Computed values

Q: What does r²SCAN+rVV10 give for K2CaCeSe4 (P2/m)?
A: The mean Bader charge on potassium atoms is 0.80 e, the mean Bader charge on calcium atoms is 1.50 e, the mean Bader charge on cerium atoms is 1.87 e and the mean Bader charge on selenium atoms is -1.24 e.